Simulation summary

orthorhombic chromium monoboride by rev-vdW-DF2 -> Cr spin magnetic moment ms 0.00 μB